compound	symmetry	method	remark	result
NiCr2O4	Fd-3m	optB88-vdW	-	net moment per formula unit 4.00 μB
IrBa3O7	No. 127	HISS	-	magnetic moment 3.00 μB per formula unit
Mg5HfO10B2	No. 10	r2SCAN	-	net magnetic moment 0.00 μB/formula unit
Li3NaSi4O10	No. 12	r2SCAN+rVV10	-	net moment per formula unit 0.00 μB
Mg26O25	No. 148	r2SCAN	-	net moment 0.00 μB/formula unit
Mn3GaN	Pm-3m	r2SCAN	-	magnetic moment 3.48 μB per formula unit
MgGa2GeSb4	I-4	r2SCAN	-	magnetic moment 0.00 μB/formula unit
CrBeF6	No. 148	r2SCAN+U	-	magnetic moment 2.0 μB/formula unit
LiPd2Al	P4/mmm	r2SCAN	-	net magnetic moment 0.00 μB/formula unit
Cd2SiO4	No. 62	HSE06	-	total magnetization per formula unit 0.00 μB
Al4Si3O12	No. 12	r2SCAN	-	magnetic moment per formula unit 0.00 μB
VCa2O4	No. 139	r2SCAN+SOC	other calculations of this phase find no net moment	net magnetic moment 0.98 μB per formula unit
Al4SbAs3	No. 215	r2SCAN+rVV10	-	magnetic moment per formula unit 0.00 μB
GaInMn6C2	No. 225	HSE06	another spin order may be lower	total spin moment 23.81 μB per formula unit
CsSbXeCl6	No. 216	r2SCAN	-	total magnetization per formula unit 0.00 μB
orthorhombic WMgPb2O6	-	r2SCAN	-	net magnetic moment 0.00 μB per formula unit
YTiO3F	C2/m	r2SCAN	-	total spin moment 0.00 μB per formula unit
NiPt5Cu4	P42	PBE	-	net magnetic moment 1.05 μB per formula unit
Sn3RhTc2Pa3	No. 174	r2SCAN	-	net magnetic moment 0.00 μB per formula unit
Zr2AsTe2	R-3m	LDA	-	net magnetisation 0.00 μB per formula unit
PuLa3O7	No. 63	r2SCAN	-	magnetic moment 0.00 μB/formula unit
TiFe4In	F-43m	AM05+SOC	doubtful	magnetic moment per formula unit 6.54 μB
CaSiN2	No. 33	r2SCAN	-	net moment 0.00 μB/formula unit
Mn3CoMgO8	No. 186	BEEF-vdW	not the ground state	magnetic moment 12.00 μB/formula unit